crystal	system	experimental value	theory	remark	result
film of Pt(111) on ZnTiO$_{3}$(0001)	-	-	r2SCAN+rVV10 with HSE06 band edges	-	n-type SBH 3.00 eV
WC-type MoP(10$\bar{1}$0)/orthorhombic Ba$_{2}$ZnSb$_{2}$(010) interface	-	-	r2SCAN+rVV10 with HSE06 band edges	this method failed a lab check: a barrier's change between two metals on one substrate	n-type SBH 0.36 eV; p-type SBH 0.25 eV
Fm-3m Al(111) on F-43m ErNiSb(110), fit 2	-	-	r2SCAN+rVV10 with HSE06 band edges	this method failed a lab check: a barrier's change between two metals on one substrate; 4f levels left out	n-type SBH 0.201 eV; p-type SBH 0.196 eV
Sc$_{5}$Sn$_{3}$ on top of Ge(110)	-	-	r2SCAN with HSE06 band edges	this method failed its lab check	n-type SBH 0.53 eV; p-type SBH 0.12 eV
amorphous AlTaO4 on Si3Ge	-	-	r2SCAN with hybrid band edges	a learned potential made the glass; this method failed its lab check	ΔE$_{c}$ (AlTaO$_{4}$ relative to Si$_{3}$Ge) 1.028 eV; ΔE$_{v}$ (barrier for holes) 4.418 eV
ZrRu on top of Ge(110)	-	-	r2SCAN with HSE06 band edges	this method failed its lab check	n-type SBH 0.58 eV; p-type SBH 0.07 eV
orthorhombic YGe(001)/β-BaB$_{2}$O$_{4}$(11$\bar{2}$0) interface	-	-	r2SCAN+rVV10 with HSE06 band edges	this method failed a lab check: a barrier's change between two metals on one substrate	n-type SBH 1.59 eV; p-type SBH 5.14 eV
Pd in place of Ti at the interface of TiSi(111) on Si(001)	1.12×10¹⁴ per cm²	-	r2SCAN	another sort of site lies lower; an idealized interface; this method failed its lab check	electron SBH 0.42 eV; p-type SBH 0.36 eV
film of TiN(001) on NaCl(001)	-	-	r2SCAN+rVV10 with HSE06 band edges	-	n-type SBH 1.54 eV
cubic LiZn(100)/cubic CdTe(100) interface	-	-	r2SCAN+rVV10 with HSE06 band edges	this method failed a lab check: a barrier's change between two metals on one substrate	n-type SBH 0.50 eV; p-type SBH 0.79 eV
film of Ag(111) on quartz-structured SiO$_{2}$(0001)	-	Ag on SiO2 (amorphous): Schottky barrier for electrons = 4.2 eV (film)	r2SCAN+rVV10 with HSE06 band edges	-	n-type SBH 2.24 eV
C40 NbGe$_{2}$(0001)/rhombohedral Al$_{2}$O$_{3}$(0001) interface	-	-	r2SCAN+rVV10 with HSE06 band edges	this method failed a lab check: a barrier's change between two metals on one substrate	n-type SBH 4.84 eV; p-type SBH 3.36 eV
orthorhombic BaPd(010)/tetragonal Ga$_{2}$AsP(100) [zincblende (110)] interface, fit 2	-	-	r2SCAN+rVV10 with HSE06 band edges	this method failed a lab check: a barrier's change between two metals on one substrate	n-type SBH 0.855 eV; p-type SBH 0.905 eV
Er$_{3}$Si$_{5}$ on top of Si(110)	-	-	r2SCAN with HSE06 band edges	4f levels left out	n-type SBH 0.658 eV; p-type SBH 0.461 eV
hexagonal Ru$_{7}$B$_{3}$(10$\bar{1}$0)/monoclinic InTaO$_{4}$(010) interface	-	-	r2SCAN+rVV10 with HSE06 band edges	this method failed a lab check: a barrier's change between two metals on one substrate	n-type SBH 1.72 eV; p-type SBH 3.64 eV
film of Co(0001) on SrO(001)	-	-	r2SCAN+rVV10 with HSE06 band edges	-	n-type SBH 2.29 eV
hexagonal PtSb(10$\bar{1}$1)/tetragonal MgF$_{2}$(110) interface	-	-	r2SCAN+rVV10 with HSE06 band edges	this method failed a lab check: a barrier's change between two metals on one substrate	n-type SBH 3.79 eV; p-type SBH 5.84 eV
Rh(111) on WO3(010) (monoclinic tungsten trioxide structure)	-	-	r2SCAN+rVV10 with HSE06 band edges	-	n-type SBH 0.11 eV
Er$_{2}$Pt on top of GaSb(110)	-	-	r2SCAN with HSE06 band edges	this method failed its lab check; 4f levels left out	n-type SBH 0.13 eV; p-type SBH 0.41 eV
arsenene monolayer on a Mo(100) electrode	-	-	r2SCAN+rVV10 with HSE06 band edges	the sheet didn't stay whole; this method failed a lab check: a barrier's change between two contacts, against spectra	n-type SBH 0.965 eV; p-type SBH 1.14 eV
B2 HoMg(110)/chalcopyrite AgInTe$_{2}$(110) interface	-	-	r2SCAN+rVV10 with HSE06 band edges	this method failed a lab check: a barrier's change between two metals on one substrate; 4f levels left out	n-type SBH -0.0501 eV; p-type SBH 0.847 eV
Er on top of Si(001)	-	Er on Si: Schottky barrier for electrons = 0.33 eV (lightly doped n-type, diode saturation current), Schottky barrier for holes = 0.68 eV (p-type Si)	r2SCAN with HSE06 band edges	4f levels left out	n-type SBH 0.0251 eV; p-type SBH 1.09 eV
hexagonal Cr$_{2}$AlC(0001)/half-Heusler NdPdBi(110) interface	-	-	r2SCAN+rVV10 with HSE06 band edges	this method failed a lab check: a barrier's change between two metals on one substrate; 4f levels left out	n-type SBH 0.29 eV; p-type SBH -0.08 eV
W on top of Si(110)	-	W on Si: Schottky barrier for electrons = 0.65 eV (photoelectric response), Schottky barrier for holes = 0.45 eV (p-type)	r2SCAN with HSE06 band edges	-	n-type SBH 0.486 eV; p-type SBH 0.633 eV
NiSi on top of AlP(001)	-	-	r2SCAN with HSE06 band edges	this method failed a lab check: a barrier's change between two contacts on one III–V crystal; this method failed a lab check: a barrier's change between two nitrides or other such compounds on Si or Ge	n-type SBH 0.66 eV; p-type SBH 1.60 eV
cubic TiN(100)/cubic RbAu(110) interface	-	-	r2SCAN+rVV10 with HSE06 band edges	this method failed a lab check: a barrier's change between two metals on one substrate	n-type SBH -0.125 eV; p-type SBH 0.305 eV
Cmce Ga(111) on R3m KNO3(11-20), fit 2	-	-	r2SCAN+rVV10 with HSE06 band edges	this method failed a lab check: a barrier's change between two metals on one substrate	n-type SBH 0.542 eV; p-type SBH 4.51 eV
hexagonal Pt$_{2}$B(0001)/trigonal SnSe$_{2}$(0001) interface	-	-	r2SCAN+rVV10 with HSE06 band edges	this method failed a lab check: a barrier's change between two metals on one substrate	n-type SBH 0.130 eV; p-type SBH 1.14 eV
R-3c Ni3C(10-14) on Fm-3m K2SiF6(110)	-	-	r2SCAN+rVV10 with HSE06 band edges	this method failed a lab check: a barrier's change between two metals on one substrate	n-type SBH 3.79 eV; p-type SBH 6.42 eV
TaB$_{2}$ on top of β-Ga$_{2}$O$_{3}$(100)	-	-	r2SCAN with HSE06 band edges	this method failed its lab check	n-type SBH 0.33 eV; p-type SBH 3.86 eV
tin replacing silicon at the interface between Sc$_{3}$Si$_{5}$(11$\bar{2}$0) and Si(001)	at a coverage of 1.12 × 10¹⁴ atoms cm⁻²	-	HSE06	an idealized interface; the same calculation in r2SCAN failed its lab check	electron SBH 0.22 eV; p-type SBH 0.93 eV
fcc Ag(111)/monoclinic CaGa$_{4}$O$_{7}$(110) interface	-	-	r2SCAN+rVV10 with HSE06 band edges	this method failed a lab check: a barrier's change between two metals on one substrate	n-type SBH 1.32 eV; p-type SBH 3.17 eV